First-principles data

rock-salt CaSe (Fm-3m), F on Se's site by DD-RSH-CAM → transition level above valence band (+1/0) 3.21 eV, transition level below conduction band (+1/0) 0.39 eV
GeTa2O6 (Cc), O vacancy, site 4a at 0.42 0.42 0.08 by DD-RSH-CAM (remark: further charges may be stable) → transition level above valence band (+2/0) 2.72 eV, transition level below conduction band (+2/0) 1.13 eV
Hf2Pd2AlSb (I-42d), C on Sb's site by DD-RSH-CAM → transition level above valence band (0/-1) 0.05 eV, transition level below conduction band (0/-1) 0.46 eV
Al4CO4 (aluminium tetraoxycarbide) (Cmc2_1), antisite oxygen on the carbon sublattice by HSE06 (remark: further charges may be stable) → transition level above valence band (+2/0) 3.00 eV, transition level below conduction band (+2/0) 2.18 eV, transition level above valence band (0/-1) 4.98 eV, transition level below conduction band (0/-1) 0.21 eV
příbramite (CuSbSe2) (Pnma), F on Se's site, site 4c at 0.38 0.25 0.6 by r2SCAN+rVV10 with HSE06 band edges → transition level above valence band (+1/-1) 0.78 eV, transition level below conduction band (+1/-1) 0.43 eV
Sc3Ga5O12 (Ia-3d), antisite gallium on the scandium sublattice by DD-RSH-CAM → transition level above valence band (+4/+2) 1.37 eV, transition level below conduction band (+4/+2) 5.37 eV, transition level above valence band (+2/0) 1.92 eV, transition level below conduction band (+2/0) 4.83 eV, transition level above valence band (0/-2) 5.47 eV, transition level below conduction band (0/-2) 1.27 eV
GeSeS (P2_1/c), antisite selenium on the sulfur sublattice by r2SCAN+rVV10 with HSE06 band edges → transition level above valence band (+1/0) 0.16 eV, transition level below conduction band (+1/0) 2.45 eV
KAgO (I4/mmm), barium on the potassium site by r2SCAN with HSE06 band edges (remark: further charges may be stable) → transition level above valence band (+1/0) 2.89 eV, transition level below conduction band (+1/0) 0.04 eV
SrZn2As2 (P-3m1), As vacancy by DD-RSH-CAM (remark: further charges may be stable) → transition level above valence band (+1/-2) 1.15 eV, transition level below conduction band (+1/-2) 0.17 eV
Rb2TbScTe4 (P2/m), iron on the scandium site by r2SCAN+rVV10 with HSE06 band edges (remark: 4f levels left out) → transition level above valence band (0/-1) 0.72 eV, transition level below conduction band (0/-1) 0.99 eV
HfO2 (Pca21), La on Hf's site next to a vacancy of O by PBE0 → transition level above valence band (+2/+1) 0.79 eV, transition level above valence band (+1/0) 4.33 eV, transition level above valence band (0/-1) 5.00 eV, transition level above valence band (-1/-3) 5.80 eV
ZrMo2O8 (zirconium(IV) molybdate) (C2/m), niobium on the zirconium site by HSE06 → transition level above valence band (+1/0) 3.74 eV, transition level below conduction band (+1/0) 0.69 eV, transition level above valence band (0/-1) 4.08 eV, transition level below conduction band (0/-1) 0.35 eV